Hf₀.₉₁Te₀.₀₉O₂ glass / r²SCAN+rVV10 (remark: a learned potential made the glass) / vibrational entropy at 300 K 2.48 k_B per atom / ZPVE 67.1 meV/atom
V4CrFe (space group P4/mmm), -1% biaxial strain in the (001) plane / PBEsol+DMFT / γ_el 11.730 mJ/(mol K²)
Hf3S (space group Cmcm) / DFT (r2SCAN) / energy above hull (E_hull) 95 meV/atom / cohesive energy 6.29 eV/atom / electronic density of states at the Fermi level N(E_F) 0.60 per eV per atom / bare electronic specific heat coefficient γ 5.68 mJ/(mol K²) / mass density 12.51 g cm⁻³ / ΔH_f (incl. SOC) -0.783 eV/atom
Nd₃Au₃Sb₄ (space group I4̄3d, #220) / r²SCAN+rVV10 / 50 K vibrational entropy 73 J/(mol K) / 100 K vibrational entropy 190 J/(mol K) / 200 K vibrational entropy 345 J/(mol K) / 298 K vibrational entropy 441 J/(mol K) / 600 K vibrational entropy 614 J/(mol K) / 1000 K vibrational entropy 740 J/(mol K)
La3Mg2Sn (space group Cmmm) / DFT (r2SCAN) / energy above hull (E_hull) 54 meV/atom / cohesive energy 3.47 eV/atom / electronic density of states at the Fermi level N(E_F) 1.02 per eV per atom / bare electronic specific heat coefficient γ 14.40 mJ/(mol K²) / mass density 5.18 g cm⁻³ / ΔH_f (incl. SOC) -0.395 eV/atom
WCrNi₆ (space group Pmm2, #25) / PBEsol+DMFT / γ_el 35.088 mJ/(mol K²)
Au₃Bi₅Sb (space group P31m, #157) / r²SCAN+rVV10 / energy above hull (E_hull) 19 meV/atom / cohesive energy 2.99 eV/atom / electronic density of states at the Fermi level N(E_F) 0.47 per eV per atom / bare electronic specific heat coefficient γ 9.99 mJ/(mol K²) / mass density 11.83 g cm⁻³ / ΔH_f (incl. SOC) 0.005 eV/atom
Fe₂CrAl (space group Fm3̄m, #225) / DFT (r2SCAN) / energy above hull (E_hull) 176 meV/atom / cohesive energy 4.10 eV/atom / electronic density of states at the Fermi level N(E_F) 0.60 per eV per atom / bare electronic specific heat coefficient γ 5.64 mJ/(mol K²) / mass density 6.57 g cm⁻³
Ga₀.₂₃As₀.₃₇S₀.₄ glass / r²SCAN+rVV10 (remark: a learned potential made the glass) / vibrational entropy at 300 K 3.97 k_B per atom / ZPVE 36.4 meV/atom
C15 ZrCr₂ (space group Fd3̄m, #227) / PBEsol+DMFT / γ_el 4.980 mJ/(mol K²)
TiAg (space group Pm3̄m, #221) / PBEsol+DMFT / γ_el 22.00 mJ/(mol K²)
stannite Cu₂CdSiTe₄ / r²SCAN+rVV10 / volume V at T = 300 K 27.80 Å³/atom / theoretical density at a temperature of 300 K 5.81 g cm⁻³ / static-lattice bulk modulus 57 GPa / B(0 K) 56 GPa / B(300 K) 55 GPa / isobaric heat capacity at 300 K 191.2 J/(mol K) [measured: density 5.86 g/cm³ (stannite, 300 K, X-ray)]
TiRhAs (space group Pnma) / DFT (r2SCAN) / energy above hull (E_hull) 53 meV/atom / cohesive energy 5.29 eV/atom / electronic density of states at the Fermi level N(E_F) 0.14 per eV per atom / bare electronic specific heat coefficient γ 0.96 mJ/(mol K²) / mass density 8.36 g cm⁻³
Y₂Al₂Ge₃ (space group C2/m, #12) / DFT (r2SCAN) / energy above hull (E_hull) 16 meV/atom / cohesive energy 4.49 eV/atom / electronic density of states at the Fermi level N(E_F) 0.55 per eV per atom / bare electronic specific heat coefficient γ 9.03 mJ/(mol K²) / mass density 5.01 g cm⁻³
Ca₄Sb₃ (space group I4̄3d, #220) / r²SCAN+rVV10 / energy above hull (E_hull) 25 meV/atom / cohesive energy 3.65 eV/atom / electronic density of states at the Fermi level N(E_F) 0.74 per eV per atom / bare electronic specific heat coefficient γ 12.18 mJ/(mol K²) / mass density 4.17 g cm⁻³ / ΔH_f (incl. SOC) -1.192 eV/atom
Ti₃VN₄ (space group Cmmm, #65) / DFT (r2SCAN) / energy above hull (E_hull) 10 meV/atom / cohesive energy 6.52 eV/atom / electronic density of states at the Fermi level N(E_F) 0.32 per eV per atom / bare electronic specific heat coefficient γ 6.08 mJ/(mol K²) / mass density 5.54 g cm⁻³